Computed values

- alpha-SnO (P4/nmm), N on O's site: r²SCAN+rVV10 with HSE06 band edges transition level ε(0/−) measured from the VBM 0.11 eV, transition level ε(0/−) measured down from the CBM 0.16 eV